Computed values

monolayer MoSSe (S side down) on Sn(100) was studied in r2SCAN+rVV10, where its unrelaxed work of separation W_sep equals 0.437 J/m², its interlayer spacing at the contact equals 3.21 Å, its contact work function equals 4.22 eV and its vacuum-level shift ΔE_vac upon sheet adsorption equals -0.150 eV. Within PBEsol, VCo7 (P-6m2) (remark: doubtful) is found to have a DOS within ~0.4 eV of EF of 1.102 states/eV per atom, a spin polarization near the Fermi level of -23.99 % and a maximum spin magnetic moment on a single atom of 1.492 Bohr magnetons.